When Ca2MgAsP (Cmc21) is calculated with r2SCAN meta-GGA, the 44 component of the elastic stiffness tensor in Voigt notation is 30.9 GPa, the 55 component of the elastic stiffness tensor in Voigt notation is 42.4 GPa and the 66 component of the elastic stiffness tensor in Voigt notation is 38.2 GPa.

When orthorhombic Y$_{2}$GaTe (No. 63) is calculated with r2SCAN+rVV10, the 11 component of the elastic stiffness tensor in Voigt notation is 119 GPa, the 12 component of the elastic stiffness tensor in Voigt notation is 39.5 GPa, the 13 component of the elastic stiffness tensor in Voigt notation is 54.1 GPa, the 22 component of the elastic stiffness tensor in Voigt notation is 128 GPa, the 23 component of the elastic stiffness tensor in Voigt notation is 32.4 GPa and the 33 component of the elastic stiffness tensor in Voigt notation is 122 GPa.

We ran r2SCAN meta-GGA on orthorhombic Sc$_{3}$Cu$_{4}$Si$_{4}$ (No. 71) and found that its 44 component of the elastic stiffness tensor in Voigt notation is 85.4 GPa, its 55 component of the elastic stiffness tensor in Voigt notation is 82.4 GPa and its 66 component of the elastic stiffness tensor in Voigt notation is 108 GPa.

We ran r2SCAN meta-GGA on orthorhombic TiNi$_{5}$ (No. 65) and found that its 44 component of the elastic stiffness tensor in Voigt notation is 127 GPa, its 55 component of the elastic stiffness tensor in Voigt notation is 131 GPa and its 66 component of the elastic stiffness tensor in Voigt notation is 130 GPa.

When orthorhombic FeRhIrPt (No. 47) is calculated with r2SCAN meta-GGA, the 11 component of the elastic stiffness tensor in Voigt notation is 395 GPa, the 12 component of the elastic stiffness tensor in Voigt notation is 217 GPa, the 13 component of the elastic stiffness tensor in Voigt notation is 214 GPa, the 22 component of the elastic stiffness tensor in Voigt notation is 398 GPa, the 23 component of the elastic stiffness tensor in Voigt notation is 176 GPa and the 33 component of the elastic stiffness tensor in Voigt notation is 415 GPa.

We ran r2SCAN+U on monoclinic La$_{2}$Ni$_{2}$O$_{5}$ (No. 15) and found that its 44 component of the elastic stiffness tensor in Voigt notation is 10.5 GPa, its 55 component of the elastic stiffness tensor in Voigt notation is 36.2 GPa, its 66 component of the elastic stiffness tensor in Voigt notation is 68.3 GPa, its 15 component of the elastic stiffness tensor in Voigt notation is -4.7 GPa, its 25 component of the elastic stiffness tensor in Voigt notation is 15.1 GPa and its 35 component of the elastic stiffness tensor in Voigt notation is 18.7 GPa.

When tetragonal MgIn$_{2}$Te$_{4}$ (magnesium indium telluride) (No. 82) is calculated with r2SCAN+rVV10 and r2SCAN, the 16 component of the elastic stiffness tensor in Voigt notation is 0.4 GPa.

When orthorhombic VRe$_{2}$O$_{9}$ (No. 36) is calculated with r2SCAN+U+rVV10, the 11 component of the elastic stiffness tensor in Voigt notation is 109 GPa, the 12 component of the elastic stiffness tensor in Voigt notation is 29.4 GPa, the 13 component of the elastic stiffness tensor in Voigt notation is 22.2 GPa, the 22 component of the elastic stiffness tensor in Voigt notation is 52.5 GPa, the 23 component of the elastic stiffness tensor in Voigt notation is 16.9 GPa and the 33 component of the elastic stiffness tensor in Voigt notation is 55.3 GPa.